Simulation summary

r²SCAN+rVV10 gives CsCuS (Cmcm, No. 63) a calculated density of 4.13 g/cm^3, a formation energy with respect to competing phases of 46 meV/atom and a cohesive energy per atom of 3.51 eV/atom.
r2SCAN meta-GGA gives LuPd3 (Pm-3m, No. 221) a calculated density of 12.36 g/cm^3, a cohesive energy per atom of 5.08 eV/atom and a N(E_F) of 0.50 per eV per atom.
r2SCAN meta-GGA gives RbNaAu5 (R-3m, No. 166) a calculated density of 9.63 g/cm^3, a formation energy with respect to competing phases of 100 meV/atom, a cohesive energy per atom of 2.93 eV/atom and a N(E_F) of 0.18 per eV per atom.
r²SCAN+rVV10 predicts that calcium tin oxide (R-3, No. 148) has a calculated density of 5.18 g/cm^3, a formation energy with respect to competing phases of 24 meV/atom and a cohesive energy per atom of 5.40 eV/atom. When CaSnO3 (perovskite type, Pnma) is measured, the density is 5.572 g/cm³ (X-ray cell volume).
r2SCAN meta-GGA gives LuNiBN (P4/nmm, No. 129) a calculated density of 9.98 g/cm^3, a formation energy with respect to competing phases of -10 meV/atom, a cohesive energy per atom of 6.21 eV/atom and a N(E_F) of 0.29 per eV per atom.
r²SCAN+rVV10 gives Mn2C6SbBr (P3m1, No. 156) a calculated density of 3.78 g/cm^3, a formation energy with respect to competing phases of 164 meV/atom, a cohesive energy per atom of 5.82 eV/atom and a N(E_F) of 0.05 per eV per atom.
r2SCAN meta-GGA predicts that Mn3CoGe (P213, No. 198) has a calculated density of 7.45 g/cm^3, a cohesive energy per atom of 3.80 eV/atom and a N(E_F) of 0.50 per eV per atom.
r²SCAN+rVV10 gives HgSb2O6 (P-31m, No. 162) a calculated density of 7.61 g/cm^3, a formation energy with respect to competing phases of 2 meV/atom and a cohesive energy per atom of 3.95 eV/atom.
r2SCAN meta-GGA gives MgHgCd2 (I4/mmm, No. 139) a calculated density of 8.69 g/cm^3, a cohesive energy per atom of 1.14 eV/atom and a N(E_F) of 0.319 per eV per atom.
r²SCAN+rVV10 predicts that KCuF4 (Pnma, No. 62) has a calculated density of 3.55 g/cm^3, a formation energy with respect to competing phases of -16 meV/atom and a cohesive energy per atom of 3.67 eV/atom.
r2SCAN meta-GGA predicts that ScAlSe3 (C2/m, No. 12) has a calculated density of 4.19 g/cm^3 and a cohesive energy per atom of 4.49 eV/atom.
r²SCAN+rVV10 gives Rb2Li2TiTe4 (P42/mcm, No. 132) a calculated density of 4.06 g/cm^3, a formation energy with respect to competing phases of -20 meV/atom and a cohesive energy per atom of 3.35 eV/atom.
r²SCAN+U+rVV10 predicts that Rb2AgFeCl6 (I4/m, No. 87) has a calculated density of 3.56 g/cm^3 and a formation energy with respect to competing phases of -23 meV/atom.
DFT-LDA predicts that LiLaMo3O8 (P3m1, No. 156) has a calculated density of 6.06 g/cm^3.
r²SCAN+rVV10 predicts that La2GeI2 (R-3m, No. 166) has a calculated density of 5.35 g/cm^3, a formation energy with respect to competing phases of -16 meV/atom and a cohesive energy per atom of 4.58 eV/atom.
GGA-PBEsol gives Li3BaMg (Cm) a calculated density of 2.13 g/cm^3 and a N(E_F) of 0.82 per eV per atom.
r2SCAN meta-GGA gives yttrium oxyselenide (P-3m1, No. 164) a calculated density of 5.54 g/cm^3 and a cohesive energy per atom of 6.71 eV/atom.
r²SCAN+rVV10 predicts that Cu2OCl2 (Fddd) has a calculated density of 4.18 g/cm^3, a formation energy with respect to competing phases of 8 meV/atom and a cohesive energy per atom of 3.54 eV/atom. Measurements on it find a density of 4080 kg/m³.
r2SCAN meta-GGA predicts that MnCo2B2 (Cmmm, No. 65) has a calculated density of 6.99 g/cm^3, a formation energy with respect to competing phases of 158 meV/atom, a cohesive energy per atom of 5.20 eV/atom and a N(E_F) of 0.36 per eV per atom.
r2SCAN meta-GGA gives CsNaSrI4 (Imma) a calculated density of 3.43 g/cm^3, a formation energy with respect to competing phases of 80 meV/atom and a cohesive energy per atom of 2.94 eV/atom.
r2SCAN meta-GGA gives KCu2GeTe4 (I-42m) a calculated density of 5.23 g/cm^3, a cohesive energy per atom of 2.94 eV/atom and a N(E_F) of 0.589 per eV per atom.
GGA-PBEsol gives SbGaNAs (Pmm2, No. 25) a calculated density of 6.099 g/cm^3, a mean distance to the closest neighbouring atom of 2.214 Å, an a of 3.512 Å, a lattice constant b of 4.355 Å, a c of 4.992 Å and an average of the 2 shortest interatomic distances from the Sb site of 2.287 Å.
GGA-PBE predicts that Heusler TmAu2In (Fm-3m) has a calculated density of 13.42 g/cm^3, a formation energy with respect to competing phases of -10 meV/atom and a N(E_F) of 0.43 per eV per atom.
r2SCAN meta-GGA gives La3Pt2 (R-3) a calculated density of 9.58 g/cm^3, a formation energy with respect to competing phases of 11 meV/atom, a cohesive energy per atom of 5.68 eV/atom and a N(E_F) of 0.89 per eV per atom.
r²SCAN+rVV10 predicts that CsCaBi (P-62m, No. 189) has a calculated density of 5.01 g/cm^3, a formation energy with respect to competing phases of 235 meV/atom, a cohesive energy per atom of 2.54 eV/atom and a N(E_F) of 0.02 per eV per atom.
GGA-PBEsol predicts that β-cristobalite-type germanium oxide (I-42d, No. 122) has a calculated density of 3.594 g/cm^3, an a of 5.078 Å and a c of 7.498 Å. Experimentally, GeO2 (amorphous) has a density of 3.64 g/cm³.
GGA-PBEsol predicts that SrCa3Pd (P4/mmm, No. 123) has a calculated density of 2.79 g/cm^3 and a N(E_F) of 0.69 per eV per atom.
r²SCAN+rVV10 predicts that Cs2SiTe4 (C2/m, No. 12) has a calculated density of 4.44 g/cm^3, a formation energy with respect to competing phases of -8 meV/atom and a cohesive energy per atom of 3.09 eV/atom.
r2SCAN meta-GGA gives Cs2LiLaBi2 (P3m1, No. 156) a calculated density of 4.48 g/cm^3, a formation energy with respect to competing phases of 91 meV/atom, a cohesive energy per atom of 2.63 eV/atom and a N(E_F) of 0.19 per eV per atom.
r2SCAN meta-GGA predicts that BaYO(BO3) (P-6, No. 174) has a calculated density of 4.92 g/cm^3 and a cohesive energy per atom of 6.67 eV/atom.
r²SCAN+rVV10 predicts that LiSrAsS4 (I-4) has a calculated density of 3.04 g/cm^3, a formation energy with respect to competing phases of -9 meV/atom and a cohesive energy per atom of 3.84 eV/atom.
r²SCAN+rVV10 gives K2Be2O3 (R-3m, No. 166) a calculated density of 2.47 g/cm^3, a formation energy with respect to competing phases of 56 meV/atom and a cohesive energy per atom of 4.89 eV/atom.